{"formula": "Hg3Se2Cl2", "sg": "I2_13", "xc": "HSE06+D3", "total magnetic moment [μB/formula unit]": 0.00}